| Crystal | Symmetry | System | Theory | Remark | Result |
|---|---|---|---|---|---|
| amorphous Si72Y28 oxynitride with 48% N | - | - | r²SCAN+rVV10 | a learned potential made the glass; this method failed its lab check; its conductivities tend to be low | thermal conductivity at 600 K from Allen-Feldman theory 1.08 W/m·K |
| L10 NiFe | P4/mmm | +1.5% biaxial strain in the (110) plane, other dimensions held | HSE03 | - | lowest zone-center optical phonon frequency (negative if imaginary) 196.7 cm⁻¹ |
| Mg₇Sn₅ | No. 12 | - | r2SCAN | - | N(EF) 0.28 per eV per atom |
| Ca₃Pd₇Ga₄ | No. 12 | - | r2SCAN | - | Pd 4d orbital occupancy per atom 9.4; occupied Pd 4d band center relative to the Fermi level -3.19 eV; Ga 4s orbital occupancy per atom 1.4; occupied Ga 4s band center relative to the Fermi level -6.62 eV; Ga 4p orbital occupancy per atom 2.3; occupied Ga 4p band center relative to the Fermi level -2.94 eV |
| Ba₂RhPd₃In₄ | No. 115 | - | r2SCAN | - | resistivity–mean free path product along the worst axis 41.0 ×10⁻¹⁶ Ω m² |
| CaZnGa₃ | No. 107 | - | HSE06 | - | theoretical energy band gap 0.00 eV |
| K₂TlPO₄ | No. 44 | - | PBEsol | without LO-TO splitting | top zone-centre optical mode 992 cm⁻¹ |
| monolayer InSe on As(0001) | - | - | r²SCAN+rVV10 | - | unrelaxed work of separation W_sep 0.228 J/m2; sheet-to-surface distance 3.37 Å; contact work function 4.652 eV; ΔE_vac on adding the sheet -0.005 eV |
| Sm₄GaSbS₉ | No. 41 | - | PBEsol | - | E_f -1.60 eV/atom |
| Sc₃PtGaAl₂Ge₂ | No. 38 | - | r2SCAN | - | volume per atom 17.4 Å^3/atom |
| Tl₂MnUSe₄ | No. 10 | - | HSE06 | - | theoretical minimum vertical gap between the valence and conduction bands 1.11 eV |
| CsNaCoBr₄ | No. 11 | - | r²SCAN+U+rVV10 | - | EFG Vzz (Cs) -4.36 ×10²¹ V/m²; quadrupole asymmetry parameter for cesium 0.67; Cs quadrupolar coupling constant CQ (absolute value) 0.361 MHz; highest pure quadrupole resonance frequency of cesium 0.074 MHz; EFG Vzz (Na) -0.64 ×10²¹ V/m²; quadrupole asymmetry parameter for sodium 0.14 |
| V2WRu3 | P4/mmm | - | r2SCAN | - | interband contribution to ε2 at 0.5 eV 68; interband contribution to ε2 at 0.75 eV 55; interband contribution to ε2 at 1 eV 48; interband contribution to ε2 at 1.25 eV 52; interband contribution to ε2 at 1.5 eV 41; interband contribution to ε2 at 2 eV 43 |
| C₈H₆Se₂ | No. 14 | - | rVV10 | - | E_f 0.08 eV/atom |
| CaMg₂F₆ | No. 12 | CB electrons | r²SCAN with spin–orbit coupling | - | Seebeck coefficient at 300 K and a carrier concentration of 1e+18 cm⁻³ -425 uV/K; Seebeck coefficient at 300 K and a carrier concentration of 1e+19 cm⁻³ -233 uV/K; Seebeck coefficient at 300 K and a carrier concentration of 1e+20 cm⁻³ -80 uV/K |
| ScW₂Fe₉ | No. 166 | - | PBEsol | doubtful: the average over energy may be far from the value at the Fermi level itself, and can even change the other way | DOS within ~0.4 eV of EF 1.262 states/eV per atom |
| Mo₂Al₃ | No. 164 | spin-paired calculation | r2SCAN | - | density ρ 5.08 g/cm³; crystal binding energy relative to isolated atoms 4.43 eV/atom; DOS(EF) 0.338 per eV per atom |
| kieserite-type CoSeO₄·H₂O | - | - | r²SCAN+U | - | H quadrupolar coupling constant CQ (absolute value) 0.219 MHz; highest pure quadrupole resonance frequency of hydrogen 0.169 MHz; EFG Vzz (Se) -2.51 ×10²¹ V/m²; quadrupole asymmetry parameter for selenium 0.88 |
| Sr₃MgIn₂ | No. 123 | - | vdW-DF-cx | doubtful | DOS within ~0.2 eV of EF 0.702 states/eV per atom |
| LaCo2Ga5 | Immm | - | r2SCAN | the magnetic order is undecided | maximum atomic magnetic moment μ_max 0.32 μ_B; Js 0.00 T; abs(P(EF)) 0.00 %; ferromagnetic stabilization energy relative to the lowest competing magnetic order -1 meV per magnetic atom |
| Sc3RuRh2Ga3 | P-62m | - | r2SCAN | - | lightness in the CIE L*a*b* color space 73; a* coordinate in CIELAB color space 0.00; color parameter b* -3; CIELAB chroma 3 |
| Ti₄GeBi₂ | No. 140 | - | r2SCAN | - | Ge quadrupolar coupling constant CQ (absolute value) 51.3 MHz; highest pure quadrupole resonance frequency of germanium 8.55 MHz; EFG Vzz (Bi) -11.6 ×10²¹ V/m²; quadrupole asymmetry parameter for bismuth 0.60; Bi quadrupolar coupling constant CQ (absolute value) 118 MHz; highest pure quadrupole resonance frequency of bismuth 19.1 MHz |
| amorphous SrTiO3 | - | interstitial Cl, mean over sites | HSE06 | this method missed its lab check; a learned potential made the glass; only 1 of 6 sites gave a value | vertical defect level above Ev, charge state -1 to 0 0.08 eV; Ec − E_vert(-1→0) 4.92 eV |
| C₁₁H₁₉N₃O₆ | No. 2 | - | r²SCAN+rVV10 | - | electron effective mass mn* (density of states) 12 m_e; effective density of states at the conduction band edge at 300 K 9.8e+20 cm⁻³; E_CB2 − E_CB1 0.01 eV; effective mass of a hole (m*h) 29 m_e; m*_DOS,h 14 m_e; effective density of states in the valence band at 300 K 1.3e+21 cm⁻³ |
| La2Y3LuO9 | P3m1 | - | HSE06 | - | theoretical smallest direct gap 5.561 eV |
| Mn₇Ni₈Be | No. 221 | - | r2SCAN | - | in-plane strain for the best simple symmetry-conserving match to (001)-oriented MgAl₂O₄ 0.90 % |
| Ti₂AlN MAX phase | - | (112̄0) plane strained biaxially by -0.75% | PBEsol+DMFT | - | largest paramagnetic-state d-shell local moment at long times 0.076 μ_B; largest instantaneous d-shell moment m_inst 1.553 μ_B; QP mass enhancement 1.162 |
| VH₂ contact on 4H-SiC (0001) | - | - | r2SCAN | - | γ_int 0.78 J/m2 |
| Pd₇AgAu₄ | No. 2 | - | r2SCAN | - | Js 0.024 T; DOS spin polarization at EF -20 % |
| Li₂Sn(OH)₆·2H₂O | No. 14 | - | r2SCAN | - | theoretical minimum direct band gap with spin-orbit coupling 4.89 eV |
| B₄P₂AsSb | No. 115 | tellurium dopant on an arsenic site, 1/8 substitution | PBEsol | - | theoretical widest gap in the density of states around EF 0.550 eV; theoretical occupied-unoccupied gap 0.000 eV |
| Na₃TaSe₄ | No. 121 | - | vdW-DF-cx | - | E_f -0.95 eV/atom |